First-principles data

CuNi2Co in I-4m2, no. 119 | DFT (LDA) (remark: another spin order may be lower) | magnetic moment 2.77 μB per formula unit
Fe9Ta2Sc in R-3m, no. 166 | DFT (r2SCAN) | magnetic moment 18.27 μB per formula unit
V2NbTe6 in C2/m, no. 12 | r2SCAN+rVV10 | magnetic moment 0.00 μB per formula unit
CuHfSi2 in P4/nmm, no. 129 | r2SCAN+rVV10 | magnetic moment 0.00 μB per formula unit
Ir2Ba5O12 in R-3m, no. 166 | DFT (r2SCAN) | magnetic moment 0.00 μB per formula unit
NiSrIO6 in C2, no. 5 | DFT (r2SCAN) | magnetic moment 1.00 μB per formula unit
MnLi2F6 in P-3m1, no. 164 | r2SCAN+U | magnetic moment 3.00 μB per formula unit
delafossite CuFeO2 in R-3m | DFT-PBE | magnetic moment 0.00 μB per formula unit
UIBr2 in Cmcm, no. 63 | r2SCAN+rVV10 | magnetic moment 3.0 μB per formula unit
FeMnLi2O4 in P2/m, no. 10 | r2SCAN+U | magnetic moment 0.00 μB per formula unit
UOAt in P4/nmm, no. 129 | r2SCAN+rVV10 | magnetic moment 3.0 μB per formula unit
Ag7GeS6 in P213 | DFT (r2SCAN) | magnetic moment 0.00 μB per formula unit
FeTiGe in P-62m, no. 189 | DFT (r2SCAN) | magnetic moment 0.00 μB per formula unit
In3ZnP4 in P-43m, no. 215 | r2SCAN+rVV10 | magnetic moment 0.00 μB per formula unit
CaCrMoO6 in P312 | DFT-PBEsol (remark: another spin order may be lower) | magnetic moment 2.00 μB per formula unit
NaBaYF6 in P-6 | DFT (r2SCAN) | magnetic moment 0.00 μB per formula unit
FeBiO3 in R3m, no. 160 | DFT-PBE (remark: other calculations of this phase find no net moment) | magnetic moment 3.04 μB per formula unit
RbTaB2O6 in R-3m, no. 166 | DFT (r2SCAN) | magnetic moment 0.00 μB per formula unit
IrLaS3 in Pnma, no. 62 | DFT-PBE | magnetic moment 0.00 μB per formula unit
MgH2 in P63/mmc, no. 194 | DFT (r2SCAN) | magnetic moment 0.00 μB per formula unit
Sc3Zr6Ga2Ge6Te in Pmmn | DFT (r2SCAN) | magnetic moment 0.00 μB per formula unit
CuKSiTe3 in P213, no. 198 | r2SCAN+rVV10 | magnetic moment 0.00 μB per formula unit
ScCu3O6 in Cmmm, no. 65 | DFT (r2SCAN) | magnetic moment 0.00 μB per formula unit
Ir2Rh6Cr in C2/m, no. 12 | DFT (r2SCAN) | magnetic moment 0.00 μB per formula unit
AgCaLi in Pnma, no. 62 | DFT-PBEsol | magnetic moment 0.00 μB per formula unit
Mn6CoRu in Cmmm | DFT (r2SCAN) | magnetic moment 8.92 μB per formula unit
CrCaLi2O4 in I-42m, no. 121 | r2SCAN+U | magnetic moment 0.00 μB per formula unit
Zn4PtMn3 in Cmmm, no. 65 | WC (remark: another spin order may be lower) | magnetic moment 9.35 μB per formula unit
MnAt2O6 in P21, no. 4 | r2SCAN+U | magnetic moment 0.00 μB per formula unit
MoCu2O4 in Fddd, no. 70 | DFT (r2SCAN) | magnetic moment 0.00 μB per formula unit
Cu4O(SeO3)3 in P-1 | r2SCAN+U | magnetic moment 0.00 μB per formula unit
HfSe in I41md, no. 109 | r2SCAN+rVV10 | magnetic moment 0.00 μB per formula unit